monoclinic TiMo5 intermetallic [C2/m, No. 12] by r2SCAN -> minimum matching area on GaN(0001) within 2% lattice mismatch 123 Å², in-plane strain for the best simple epitaxial match to (0001)-oriented GaN 7.0 %